Calculated properties

- SiOS3 (#1): r2SCAN+rVV10 density 1.95 g/cm³, energy above competing phases 68 meV/atom, cohesive energy 4.45 eV/atom
- Ta0.85Si0.15Ox glass: r2SCAN+rVV10 (remark: a learned potential made the glass) density 6.833 g/cm³, Young's modulus 89.586 GPa, mean coordination of the cations 5.322, mean bond length 1.911 Å, formation energy -3.009 eV/atom
- Fe3Pd4 (C2/m): DFT (r2SCAN) density 10.08 g/cm³, energy above competing phases 33 meV/atom, cohesive energy 4.44 eV/atom, states at Fermi level 0.52 per eV per atom
- In3WO6 (Pm): DFT (r2SCAN) density 6.42 g/cm³, energy above competing phases 36 meV/atom, cohesive energy 5.05 eV/atom, states at Fermi level 0.06 per eV per atom
- Hf2Mn3Ni (R-3m): DFT (r2SCAN) density 10.40 g/cm³, energy above competing phases 14 meV/atom, cohesive energy 4.79 eV/atom, states at Fermi level 0.66 per eV per atom
- NaPd6PuO8 (#200): DFT (r2SCAN) density 8.83 g/cm³, energy above competing phases 25 meV/atom, cohesive energy 4.47 eV/atom, states at Fermi level 0.32 per eV per atom
- In0.5Ga0.3Ge0.2Ox glass: r2SCAN+rVV10 (remark: a learned potential made the glass) density 5.97 g/cm³
- Pd11Ag24Te (#1): DFT (r2SCAN) density 10.78 g/cm³, energy above competing phases 16 meV/atom, cohesive energy 3.31 eV/atom, states at Fermi level 0.31 per eV per atom